Computed values

C6H4Cl2N2NiS (Pmma) by r²SCAN+rVV10 shifted to the HSE06 gap -> computed absorption edge offset above E_g 0.85 eV, direct optical absorption onset E_onset at 10 μm⁻¹ 3.11 eV, α_dir(589 nm) 0.00 per μm, η_max of an ideal 0.5 μm thick solar cell (direct transitions only) 2.9 %
Cu2ZnGa (No. 225) by r2SCAN -> stiffness coefficient c11 145 GPa, stiffness coefficient c12 127 GPa, stiffness coefficient c44 94.6 GPa
Cu5HgSn2Te4Se4 (No. 111) by r²SCAN with the coupling to phonons -> linear specific heat coefficient at the r2SCAN level 12.27 mJ/(mol K²)
ordered CaIrIn1.5Al0.5 (No. 8) by r2SCAN -> DOS at E_F with SOC 0.49 per eV per atom
Fr2LiTaSe4 (No. 70) by r²SCAN+rVV10 -> energy above the convex hull 0.0 meV per atom, D_calc 5.56 g/cm³, ΔE_f with SOC -1.307 eV/atom
HfPtPd2 (No. 123), point defect Cu_Pd, 25% Cu doping by LDA -> density of states N(E) averaged over approximately E_F ± 0.4 eV 0.712 states/eV per atom
Hf2V2C3(001) surface (No. 12), 14.9 Å thick by HISS (remark: doubtful) -> WF 4.14 eV
Ca3Pd2Ga2 (No. 57) by PBEsol -> relative increase in electrical resistivity with temperature at 300 K 0.35 % per K, electrical resistivity at 77 K 12 uOhm cm, 300 K resistivity of a 8 nm line along the most conductive of the three axes 55 uOhm cm, current-weighted carrier mean free path ℓ (300 K) 5.4 nm, τ_Drude (300 K) 15 fs, electronic contribution to the thermal conductivity at 300 K (Wiedemann–Franz law) 12 W/(m K)